[HSE06 + SOC] tetragonal SrAlGeF (space group P4/nmm), conduction electrons: thermopower S with 1e+18 carriers/cm³ at 300 K = 34 μV/K, thermopower S with 1e+19 carriers/cm³ at 300 K = 28 μV/K
[r2SCAN + SOC] tetragonal Cs2PtH4 (space group P4_2/mnm), conduction electrons: thermopower S with 1e+18 carriers/cm³ at 300 K = -691 μV/K, thermopower S with 1e+19 carriers/cm³ at 300 K = -493 μV/K, thermopower S with 1e+20 carriers/cm³ at 300 K = -297 μV/K, thermopower S with 1e+21 carriers/cm³ at 300 K = -117 μV/K
[r2SCAN + SOC] triclinic KC6O3NH2Cl2 (space group P-1), mobile holes (h⁺): thermopower S with 1e+18 carriers/cm³ at 300 K = 634 μV/K, thermopower S with 1e+19 carriers/cm³ at 300 K = 436 μV/K, thermopower S with 1e+20 carriers/cm³ at 300 K = 238 μV/K, thermopower S with 1e+21 carriers/cm³ at 300 K = 59 μV/K
[HSE06 + SOC] AgAlSiO4 (space group I-4), holes (remark: The holes are so heavy that they may hop rather than move in bands, which the calculation assumes): thermopower S with 1e+18 carriers/cm³ at 300 K = 786 μV/K, thermopower S with 1e+19 carriers/cm³ at 300 K = 587 μV/K, thermopower S with 1e+20 carriers/cm³ at 300 K = 390 μV/K, thermopower S with 1e+21 carriers/cm³ at 300 K = 199 μV/K
[HSE06 + SOC] triclinic AsS2 (space group P-1), conduction electrons: thermopower S with 1e+18 carriers/cm³ at 300 K = -603 μV/K, thermopower S with 1e+19 carriers/cm³ at 300 K = -406 μV/K, thermopower S with 1e+20 carriers/cm³ at 300 K = -218 μV/K, thermopower S with 1e+21 carriers/cm³ at 300 K = -70 μV/K
[r2SCAN + SOC] rhombohedral PrAlH6 (space group R-3m), conduction electrons: thermopower S with 1e+18 carriers/cm³ at 300 K = -392 μV/K, thermopower S with 1e+19 carriers/cm³ at 300 K = -215 μV/K, thermopower S with 1e+20 carriers/cm³ at 300 K = -125 μV/K, thermopower S with 1e+21 carriers/cm³ at 300 K = -44 μV/K
[r2SCAN + SOC] rhombohedral BiSc3(BO3)4 (space group R32), mobile holes (h⁺): thermopower S with 1e+18 carriers/cm³ at 300 K = 689 μV/K, thermopower S with 1e+19 carriers/cm³ at 300 K = 491 μV/K, thermopower S with 1e+20 carriers/cm³ at 300 K = 294 μV/K, thermopower S with 1e+21 carriers/cm³ at 300 K = 116 μV/K
[r2SCAN + SOC] wolframite-type GaTaO4 (space group P2/c), electrons: thermopower S with 1e+18 carriers/cm³ at 300 K = -568 μV/K, thermopower S with 1e+19 carriers/cm³ at 300 K = -372 μV/K, thermopower S with 1e+20 carriers/cm³ at 300 K = -189 μV/K, thermopower S with 1e+21 carriers/cm³ at 300 K = -86 μV/K